First-principles data

1. interface between cobalt (0001) and barium fluoride (110): r2SCAN+rVV10 with HSE06 band edges electron barrier 3.52 eV
2. TaNi₂ (110) [I4/mmm] on top of zirconium dichloride (0001) [R3m]: r2SCAN+rVV10 with HSE06 band edges (remark: this method failed a lab check: a barrier's change between two metals on one substrate) electron barrier 0.935 eV, hole barrier 0.433 eV
3. Mo3Ga on 3C-SiC(001): r2SCAN with HSE06 band edges (remark: this method failed its lab check) electron barrier 0.56 eV, hole barrier 1.66 eV
4. zirconium diboride (101̄1) [P6/mmm] on top of zirconium oxysulfide (110) [P2₁3]: r2SCAN+rVV10 with HSE06 band edges (remark: this method failed a lab check: a barrier's change between two metals on one substrate) electron barrier 1.04 eV, hole barrier 2.44 eV
5. zirconium monosilicide (010) [Cmcm] on top of KSmS₂ (101̄4) [R3̄m]: r2SCAN+rVV10 with HSE06 band edges (remark: this method failed a lab check: a barrier's change between two metals on one substrate; 4f levels left out) electron barrier 1.05 eV, hole barrier 2.04 eV
6. interface between rhenium and O-terminated diamond (111): r2SCAN with HSE06 band edges (remark: this method failed its lab check) electron barrier 3.22 eV, hole barrier 2.07 eV
7. interface between Hf₂Pd and AlGaN₂ (0001): r2SCAN with HSE06 band edges (remark: this method failed its lab check) electron barrier 1.36 eV, hole barrier 2.82 eV
8. interface between palladium (111) and sodium tantalate (120): r2SCAN+rVV10 with HSE06 band edges electron barrier 1.04 eV
9. interface between LaPb₃ and c-BN (001): r2SCAN with HSE06 band edges (remark: this method failed its lab check) electron barrier 4.28 eV, hole barrier 1.50 eV
10. interface between yttrium dicarbide and cadmium sulfide (101̄0): r2SCAN with HSE06 band edges (remark: this method failed its lab check) electron barrier 0.13 eV, hole barrier 2.03 eV
11. TaIr₃ (110) [Pm3̄m] on top of zinc telluride (110) [F4̄3m], fit 2: r2SCAN+rVV10 with HSE06 band edges (remark: this method failed a lab check: a barrier's change between two metals on one substrate) electron barrier 1.03 eV, hole barrier 1.00 eV
12. titanium (0001)/zirconium triselenide monolayer: r2SCAN+rVV10 with HSE06 band edges (remark: the sheet didn't stay whole; this method failed a lab check: a barrier's change between two contacts, against spectra) electron barrier 0.0961 eV, hole barrier 1.13 eV
13. TiIr₃ (110) [Pm3̄m] on top of lanthanum rhodate (100) [Pnma]: r2SCAN+rVV10 with HSE06 band edges (remark: this method failed a lab check: a barrier's change between two metals on one substrate) electron barrier 1.14 eV, hole barrier 1.00 eV
14. hafnium disilicide (021) [Cmcm] on top of Ga₂AsP (112) [P4̄m2] [zincblende (110)]: r2SCAN+rVV10 with HSE06 band edges (remark: this method failed a lab check: a barrier's change between two metals on one substrate) electron barrier 0.83 eV, hole barrier 0.93 eV
15. interface between copper (111) and brookite-structured titanium dioxide (110): r2SCAN+rVV10 with HSE06 band edges electron barrier 0.44 eV
16. interface between trinickel silicide and silicon (111), with segregated Pt: r2SCAN with HSE06 band edges (remark: this method failed its lab check) electron barrier 0.67 eV, hole barrier 0.45 eV
17. interface between gold (111) and diamond-structured carbon (110): r2SCAN+rVV10 with HSE06 band edges electron barrier 3.90 eV
18. NdMg₂ (100) [Fd3̄m] on top of tin selenide (010) [Cmcm]: r2SCAN+rVV10 with HSE06 band edges (remark: this method failed a lab check: a barrier's change between two metals on one substrate; 4f levels left out) electron barrier -0.14 eV, hole barrier 0.63 eV
19. interface between LaCu₂ and aluminum nitride (0001): r2SCAN with HSE06 band edges (remark: this method failed its lab check) electron barrier 2.49 eV, hole barrier 3.12 eV
20. interface between hafnium (0001) and beryllium oxide (101̄0): r2SCAN+rVV10 with HSE06 band edges electron barrier 4.62 eV
21. iridium (111)/titanium trisulfide monolayer: r2SCAN+rVV10 with HSE06 band edges (remark: the sheet didn't stay whole; this method failed a lab check: a barrier's change between two contacts, against spectra) electron barrier 0.168 eV, hole barrier 0.947 eV
22. interface between La₃S₄ and β-Ga₂O₃ (001): r2SCAN with HSE06 band edges (remark: this method failed its lab check) electron barrier -0.05 eV, hole barrier 4.24 eV
23. I41/amd Sn(100) on F-43m ZnSe(110): r2SCAN+rVV10 with HSE06 band edges (remark: this method failed a lab check: a barrier's change between two metals on one substrate) electron barrier 1.01 eV, hole barrier 1.33 eV
24. P63/mmc Er(10-10) on Pnma LaAsTe(001): r2SCAN+rVV10 with HSE06 band edges (remark: this method failed a lab check: a barrier's change between two metals on one substrate; 4f levels left out) electron barrier -0.128 eV, hole barrier 0.583 eV